First-principles data

Q: What does r2SCAN give for C4Cl6 [C2/m, #12] (remark: doubtful: it includes the strain energy of another functional's geometry)?
A: The formation energy is 0.07 eV/atom.

Q: What does LDA give for VCl3 [R-3, #148]?
A: The formation energy is -1.44 eV/atom.
As measured, it has a formation enthalpy of -137 kcal/mol (298 K).

Q: What does PET-OMat-S (machine-learned potential) give for C2ZnN2Se2 [P21/c, #14] (remark: doubtful: it includes the strain energy of another functional's geometry)?
A: The formation energy is 0.22 eV/atom.

Task: estimate the r2SCAN result for Mn2CuGa4 [I4/mmm].
Answer: formation energy -0.10 eV/atom